KBa2LuSi2O8 (C2/c, #15); DFT (r2SCAN); cell volume V (Z = 4): 847.8 Å³
Li2IBr (P4/mmm); DFT (LDA); cell volume V: 87.11 Å³; number of formula units Z: 1
NbRh2 intermetallic (Cmmm, #65); PET-OMat-S (machine-learned potential); cell volume V: 183.4 Å³; number of atoms in the cell: 12
In3GaSbAs3 (Amm2, #38); DFT (PBEsol); cell volume V: 452.5 Å³; number of atoms in the cell: 16
Mn3Pt intermetallic (Pm-3n, #223); hybrid DFT (HSE06) (remark: not the ground state); cell volume V (8 atoms): 133.1 Å³
C15 ScNi2; DFT (PBE); cell volume V (Z = 8): 330.8 Å³; volume per atom: 13.78 Å³
rubidium lutetium oxide RbLuO2 (R-3m, #166); r²SCAN+rVV10; cell volume V (hexagonal axes, Z = 3): 193.6 Å³
manganese iron boride MnFeB2 (P21/m, #11); DFT (r2SCAN); cell volume V (8 atoms): 66.00 Å³; volume per atom: 8.250 Å³
Sn2AsS (R-3m, #166); SevenNet-0 (machine-learned potential); cell volume V (hexagonal axes, 12 atoms): 293.0 Å³; volume per atom: 24.42 Å³
B27 titanium monosilicide; BLYP; cell volume V (8 atoms): 125.6 Å³
strontium magnesium germanide SrMgGe (P4/nmm, #129); DFT (PBE); cell volume V (6 atoms): 159.5 Å³
ZnHg3S2Te2 (R3m, #160); DFT (PBEsol); cell volume V (hexagonal axes, 24 atoms): 675.7 Å³
bismuth ruthenium iron oxide BiRuFe2O6 (R3, #146); DFT (PBE); cell volume V (hexagonal axes): 355.7 Å³; number of formula units Z: 3; volume per atom: 11.86 Å³
Sr2Pt2Al3 (C2/m); PET-MAD-S 1.6 (machine-learned potential); cell volume V (14 atoms): 312.5 Å³
scandium tantalum sulfide ScTaS4 (C2, #5); DFT (r2SCAN); cell volume V (Z = 2): 270.2 Å³; volume per atom: 22.52 Å³
rubidium iron iodide RbFe2I8 (C2/m, #12); r²SCAN+U+rVV10; cell volume V: 1035 Å³; number of formula units Z: 2; volume per atom: 47.05 Å³